Computed values

crystal; symmetry; theory; result
Ni3Co4Fe7; P4/mmm, #123; EAM (force field); "unit cell volume (14 atoms) 160.2 Å³; volume per atom 11.44 Å³"
TiMo3; Pm-3n, #223; EAM (force field); "unit cell volume (8 atoms) 130.8 Å³; volume per atom 16.35 Å³"